First-principles data

HfZrTa4 (F-43m) was studied in r2SCAN, where its Hf 5d projected DOS at the Fermi level (states/eV per Hf atom) equals 2.09, its Zr 4d projected DOS at the Fermi level (states/eV per Zr atom) equals 2.02 and its Ta 5d projected DOS at the Fermi level (states/eV per Ta atom) equals 1.43.

the TiRu/β-Ga₂O₃(100) contact was studied in r2SCAN, where its interfacial energy γ equals -3.14 J m⁻².

CoCuHf₂ (P2₁/m) was studied in r2SCAN, where its B_0 equals 151 GPa.

Within r2SCAN, Ba₂HfO₆Pt (Fm3̄m) is found to have a calculated bandgap of 2.11 eV.